r2SCAN run on tetragonal LaCu4Sb3 (P4/mmm) finished: CIE L* = 79, CIELAB a* (+ red, − green) = 0.00, b* (CIELAB color) = -2, chroma in the CIE L*a*b* colour space = 2
r2SCAN run on tetragonal Ta2W3 (P4/mmm) finished: CIE L* = 77, CIELAB a* (+ red, − green) = 3, b* (CIELAB color) = 2, chroma in the CIE L*a*b* colour space = 4